{"formula": "rhombohedral SrCaNF", "sg": "R3m", "xc": "r2SCAN", "remark": "signs depend on the cell's orientation", "second-order NLO tensor element d31 [pm/V]": -15.4, "second-order NLO tensor element d22 [pm/V]": -15.0, "second-order NLO tensor element d33 [pm/V]": 0.51}
{"formula": "monoclinic Ta₂O₅ (tantalum oxide)", "sg": "C2", "xc": "r2SCAN", "remark": "signs depend on the cell's orientation", "second-order NLO tensor element d23 [pm/V]": -6.58, "second-order NLO tensor element d16 [pm/V]": -3.22, "second-order NLO tensor element d22 [pm/V]": 2.13, "second-order NLO tensor element d14 [pm/V]": 1.26}
{"formula": "orthorhombic SrGeO₃", "sg": "P2₁2₁2₁", "xc": "r2SCAN", "remark": "signs depend on the cell's orientation", "second-order NLO tensor element d14 [pm/V]": -0.38}
{"formula": "LaMg2VN4", "sg": "Pmn21", "xc": "r2SCAN", "remark": "signs depend on the cell's orientation", "second-order NLO tensor element d33 [pm/V]": -14.2, "second-order NLO tensor element d31 [pm/V]": 13.2, "second-order NLO tensor element d32 [pm/V]": 5.19}